Ge/Si0.71875Ge0.28125 heterojunction, strained to Si0.25Ge0.75 (001) by HSE06 with spin–orbit coupling -> CBO (Si0.71875Ge0.28125 relative to Ge) -0.499 eV, VBO (Ge relative to Si0.71875Ge0.28125) 0.520 eV, calculated Eg(Ge) 0.704 eV, calculated Eg(Si0.71875Ge0.28125) 0.725 eV
In0.625Ga0.375As/In0.4375Al0.125Ga0.4375As on InP(001) by HSE06 with spin–orbit coupling -> CBO (In0.4375Al0.125Ga0.4375As relative to In0.625Ga0.375As) 0.238 eV, VBO (In0.625Ga0.375As relative to In0.4375Al0.125Ga0.4375As) 0.0640 eV, calculated Eg(In0.625Ga0.375As) 0.536 eV, calculated Eg(In0.4375Al0.125Ga0.4375As) 0.837 eV
GaAs/AlAs0.875Sb0.125 heterojunction, strained to GaAs (001) by HSE06 with spin–orbit coupling -> CBO (AlAs0.875Sb0.125 relative to GaAs) 0.031 eV, VBO (GaAs relative to AlAs0.875Sb0.125) 0.289 eV, calculated Eg(GaAs) 1.304 eV, calculated Eg(AlAs0.875Sb0.125) 1.624 eV
Zn0.5Cd0.5S/Hg0.375Zn0.625S heterojunction, strained to ZnSe (001) by HSE06 with spin–orbit coupling -> CBO (Hg0.375Zn0.625S relative to Zn0.5Cd0.5S) -0.425 eV, VBO (Zn0.5Cd0.5S relative to Hg0.375Zn0.625S) -0.309 eV, calculated Eg(Zn0.5Cd0.5S) 2.570 eV, calculated Eg(Hg0.375Zn0.625S) 1.836 eV
β-In0.25Ga1.75O3/β-Al1.5In0.5O3 heterojunction, strained to β-Ga2O3 (−201) by a dielectric-dependent hybrid with spin–orbit coupling -> CBO (β-Al1.5In0.5O3 relative to β-In0.25Ga1.75O3) 1.036 eV, calculated Eg(β-In0.25Ga1.75O3) 4.871 eV, calculated Eg(β-Al1.5In0.5O3) 6.107 eV
Al0.6875Ga0.3125N/Al0.5Ga0.5N on AlN(0001) by HSE06 with spin–orbit coupling -> CBO (Al0.5Ga0.5N relative to Al0.6875Ga0.3125N) -0.268 eV, calculated Eg(Al0.6875Ga0.3125N) 4.797 eV, calculated Eg(Al0.5Ga0.5N) 4.367 eV
Si0.75Ge0.1875Sn0.0625/Si on Si0.75Ge0.25(001) by HSE06 with spin–orbit coupling -> CBO (Si relative to Si0.75Ge0.1875Sn0.0625) -0.203 eV, VBO (Si0.75Ge0.1875Sn0.0625 relative to Si) 0.289 eV, calculated Eg(Si0.75Ge0.1875Sn0.0625) 0.875 eV, calculated Eg(Si) 0.961 eV
In0.25Al0.75As/In0.5625Ga0.4375As heterojunction, strained to InP (001) by HSE06 with spin–orbit coupling -> CBO (In0.5625Ga0.4375As relative to In0.25Al0.75As) -0.816 eV, VBO (In0.25Al0.75As relative to In0.5625Ga0.4375As) -0.336 eV, calculated Eg(In0.25Al0.75As) 1.75 eV, calculated Eg(In0.5625Ga0.4375As) 0.601 eV
AlN/Al0.75Ga0.25N heterojunction, strained to AlN (0001) by HSE06 with spin–orbit coupling -> CBO (Al0.75Ga0.25N relative to AlN) -0.467 eV, calculated Eg(AlN) 5.636 eV, calculated Eg(Al0.75Ga0.25N) 5.042 eV
Hg0.0625Cd0.75Mg0.1875Se/Hg0.4375Cd0.5625S heterojunction, strained to Hg0.5625Cd0.4375S (001) by HSE06 with spin–orbit coupling -> CBO (Hg0.4375Cd0.5625S relative to Hg0.0625Cd0.75Mg0.1875Se) -0.520 eV, VBO (Hg0.0625Cd0.75Mg0.1875Se relative to Hg0.4375Cd0.5625S) 0.227 eV, calculated Eg(Hg0.0625Cd0.75Mg0.1875Se) 1.56 eV, calculated Eg(Hg0.4375Cd0.5625S) 1.26 eV
β-AlIn0.25Ga0.75O3/β-Al1.5Ga0.5O3 heterojunction, strained to β-AlIn0.25Ga0.75O3 (010) by a dielectric-dependent hybrid with spin–orbit coupling -> CBO (β-Al1.5Ga0.5O3 relative to β-AlIn0.25Ga0.75O3) 0.875 eV, calculated Eg(β-AlIn0.25Ga0.75O3) 5.796 eV, calculated Eg(β-Al1.5Ga0.5O3) 6.736 eV
In0.0625Al0.9375As0.3125Sb0.6875/In0.5625Al0.375Ga0.0625As on GaAs0.1875Sb0.8125(001) by HSE06 with spin–orbit coupling -> CBO (In0.5625Al0.375Ga0.0625As relative to In0.0625Al0.9375As0.3125Sb0.6875) -0.815 eV, VBO (In0.0625Al0.9375As0.3125Sb0.6875 relative to In0.5625Al0.375Ga0.0625As) 0.249 eV, calculated Eg(In0.0625Al0.9375As0.3125Sb0.6875) 1.509 eV, calculated Eg(In0.5625Al0.375Ga0.0625As) 0.943 eV
Si0.125Ge0.875/GaP0.3125Sb0.6875 heterojunction, strained to In0.25Ga0.75As (110) by HSE06 with spin–orbit coupling (remark: this method failed a lab check: barrier for electrons) -> CBO (GaP0.3125Sb0.6875 relative to Si0.125Ge0.875) 0.360 eV
PbSn0.25Ti0.75O3/PbZr0.25Ti0.75O3 heterojunction, strained to BiScO3 (001) by a dielectric-dependent hybrid with spin–orbit coupling (remark: this method failed a lab check: barrier for electrons) -> CBO (PbZr0.25Ti0.75O3 relative to PbSn0.25Ti0.75O3) 0.0255 eV
AlAs0.9375P0.0625/AlAs0.6875P0.3125 heterojunction, strained to GaAs (001) by HSE06 with spin–orbit coupling -> CBO (AlAs0.6875P0.3125 relative to AlAs0.9375P0.0625) -0.138 eV, VBO (AlAs0.9375P0.0625 relative to AlAs0.6875P0.3125) 0.081 eV, calculated Eg(AlAs0.9375P0.0625) 1.987 eV, calculated Eg(AlAs0.6875P0.3125) 1.930 eV
InAs0.875Sb0.125/ZnTe heterojunction, strained to InAs (110) by HSE06 with spin–orbit coupling (remark: this method failed a lab check: barrier for electrons) -> CBO (ZnTe relative to InAs0.875Sb0.125) 1.533 eV
Ba0.5Ca0.5ZrO3/BaZrO3 heterojunction, strained to Ba0.5Ca0.5ZrO3 (001) by a dielectric-dependent hybrid with spin–orbit coupling (remark: this method failed a lab check: barrier for electrons) -> CBO (BaZrO3 relative to Ba0.5Ca0.5ZrO3) -0.175 eV
In0.6875Ga0.3125As/In0.375Al0.25Ga0.375As heterojunction, strained to In0.5Al0.5As (001) by HSE06 with spin–orbit coupling -> CBO (In0.375Al0.25Ga0.375As relative to In0.6875Ga0.3125As) 0.383 eV, VBO (In0.6875Ga0.3125As relative to In0.375Al0.25Ga0.375As) 0.153 eV, calculated Eg(In0.6875Ga0.3125As) 0.479 eV, calculated Eg(In0.375Al0.25Ga0.375As) 1.02 eV
Al0.75Ga0.25Sb/MgSe0.5Te0.5 heterojunction, strained to Al0.1875Ga0.8125Sb (110) by HSE06 with spin–orbit coupling (remark: this method failed a lab check: barrier for electrons) -> CBO (MgSe0.5Te0.5 relative to Al0.75Ga0.25Sb) -0.096 eV
Al0.125Ga0.875N/In0.3125Al0.5625Ga0.125N heterojunction, strained to ZnO (0001) by HSE06 with spin–orbit coupling -> CBO (In0.3125Al0.5625Ga0.125N relative to Al0.125Ga0.875N) -0.296 eV, calculated Eg(Al0.125Ga0.875N) 3.247 eV
Al0.4375Ga0.5625N/In0.0625Al0.9375N heterojunction, strained to AlN (0001) by HSE06 with spin–orbit coupling -> CBO (In0.0625Al0.9375N relative to Al0.4375Ga0.5625N) 0.431 eV, calculated Eg(Al0.4375Ga0.5625N) 4.26 eV, calculated Eg(In0.0625Al0.9375N) 4.97 eV
CdS0.1875Se0.8125/In0.8125Al0.1875P0.75Sb0.25 heterojunction, strained to GaSb (110) by HSE06 with spin–orbit coupling (remark: this method failed a lab check: barrier for electrons) -> CBO (In0.8125Al0.1875P0.75Sb0.25 relative to CdS0.1875Se0.8125) 0.185 eV
Zn0.9375Cd0.0625S0.6875Te0.3125/Zn0.6875Mg0.3125Se heterojunction, strained to GaAs (110) by HSE06 with spin–orbit coupling -> CBO (Zn0.6875Mg0.3125Se relative to Zn0.9375Cd0.0625S0.6875Te0.3125) 0.110 eV, VBO (Zn0.9375Cd0.0625S0.6875Te0.3125 relative to Zn0.6875Mg0.3125Se) 0.529 eV, calculated Eg(Zn0.9375Cd0.0625S0.6875Te0.3125) 1.957 eV, calculated Eg(Zn0.6875Mg0.3125Se) 2.597 eV
Zn0.3125Cd0.6875Se/Cd0.4375Mg0.5625Se heterojunction, strained to InP (001) by HSE06 with spin–orbit coupling -> CBO (Cd0.4375Mg0.5625Se relative to Zn0.3125Cd0.6875Se) 0.447 eV, VBO (Zn0.3125Cd0.6875Se relative to Cd0.4375Mg0.5625Se) 0.447 eV, calculated Eg(Zn0.3125Cd0.6875Se) 1.56 eV, calculated Eg(Cd0.4375Mg0.5625Se) 2.45 eV
ZnS0.25Se0.5625Te0.1875/Al0.3125Ga0.6875As heterojunction, strained to Ge (110) by HSE06 with spin–orbit coupling (remark: this method failed a lab check: barrier for electrons) -> CBO (Al0.3125Ga0.6875As relative to ZnS0.25Se0.5625Te0.1875) 0.230 eV
AlAs0.875P0.125/GaAs heterojunction, strained to GaAs (110) by HSE06 with spin–orbit coupling -> CBO (GaAs relative to AlAs0.875P0.125) -0.0511 eV, VBO (AlAs0.875P0.125 relative to GaAs) -0.631 eV, calculated Eg(AlAs0.875P0.125) 1.99 eV, calculated Eg(GaAs) 1.30 eV
Al0.4375Ga0.5625N/In0.25Al0.125Ga0.625N heterojunction, strained to GaN (0001) by HSE06 with spin–orbit coupling -> CBO (In0.25Al0.125Ga0.625N relative to Al0.4375Ga0.5625N) -1.04 eV, calculated Eg(Al0.4375Ga0.5625N) 4.00 eV, calculated Eg(In0.25Al0.125Ga0.625N) 2.45 eV
LaGa0.5Sc0.5O3/KTa0.75Nb0.25O3 heterojunction, strained to SrTiO3 (001) by a dielectric-dependent hybrid with spin–orbit coupling (remark: this method failed a lab check: barrier for electrons) -> CBO (KTa0.75Nb0.25O3 relative to LaGa0.5Sc0.5O3) -3.301 eV
AlSb/Hg0.0625Zn0.8125Mg0.125Te heterojunction, strained to AlSb (110) by HSE06 with spin–orbit coupling (remark: this method failed a lab check: barrier for electrons) -> CBO (Hg0.0625Zn0.8125Mg0.125Te relative to AlSb) -0.191 eV
β-Al0.75In0.25GaO3/β-In0.25Ga1.75O3 heterojunction, strained to β-Al0.75In0.25GaO3 (010) by a dielectric-dependent hybrid with spin–orbit coupling -> CBO (β-In0.25Ga1.75O3 relative to β-Al0.75In0.25GaO3) -0.737 eV, calculated Eg(β-Al0.75In0.25GaO3) 5.548 eV, calculated Eg(β-In0.25Ga1.75O3) 4.841 eV
MgS0.1875Se0.8125/CdS0.875Se0.125 heterojunction, strained to ZnS0.3125Te0.6875 (001) by HSE06 with spin–orbit coupling -> CBO (CdS0.875Se0.125 relative to MgS0.1875Se0.8125) -1.272 eV, VBO (MgS0.1875Se0.8125 relative to CdS0.875Se0.125) -0.378 eV, calculated Eg(MgS0.1875Se0.8125) 3.612 eV, calculated Eg(CdS0.875Se0.125) 1.963 eV
In0.5625Al0.1875Ga0.25As/In0.375Al0.625As on InP(001) by HSE06 with spin–orbit coupling -> CBO (In0.375Al0.625As relative to In0.5625Al0.1875Ga0.25As) 0.539 eV, VBO (In0.5625Al0.1875Ga0.25As relative to In0.375Al0.625As) 0.190 eV, calculated Eg(In0.5625Al0.1875Ga0.25As) 0.882 eV, calculated Eg(In0.375Al0.625As) 1.611 eV